HfCoPdIn (space group #216) was studied in PBEsol+DMFT, where its Sommerfeld coefficient equals 17.504 mJ/(mol K²).
Within PBEsol+DMFT, TiIr2Ge (space group #225) (constrained to the FeIr2Ge lattice) is found to have a Sommerfeld coefficient of 16.384 mJ/(mol K²).
Within PBEsol+DMFT, MgRuPdIn (space group #216) is found to have a Sommerfeld coefficient of 5.304 mJ/(mol K²).
Within PBEsol+DMFT, MnCo3Pd (space group Imm2) (-3.6% biaxial strain in the (010) plane) is found to have a Sommerfeld coefficient of 49.945 mJ/(mol K²).
LiRu2P (space group #63) was studied in PBEsol+DMFT, where its Sommerfeld coefficient equals 4.160 mJ/(mol K²).
YNiS3 (space group #62) ((001) biaxial strain, ε = -3%) was studied in PBEsol+DMFT, where its Sommerfeld coefficient equals 5.725 mJ/(mol K²).
Within PBEsol+DMFT, V3C4 (space group #71) (constrained to the V3B4 lattice) is found to have a Sommerfeld coefficient of 10.675 mJ/(mol K²).
Within PBEsol+DMFT, WMo3P6SbAs (space group #8) is found to have a Sommerfeld coefficient of 5.21 mJ/(mol K²).
Within PBEsol+DMFT, Zr2Co2Ga (space group #12) is found to have a Sommerfeld coefficient of 13.275 mJ/(mol K²).
Within PBEsol+DMFT, BaRuPF (space group #129) is found to have a Sommerfeld coefficient of 3.256 mJ/(mol K²).
Zr5Ru(100) surface (space group #12) (5.1 Å thick layer) was studied in PBEsol+DMFT, where its Sommerfeld coefficient equals 21.846 mJ/(mol K²).
LaNiSi2 (space group #160) was studied in PBEsol+DMFT, where its Sommerfeld coefficient equals 5.480 mJ/(mol K²).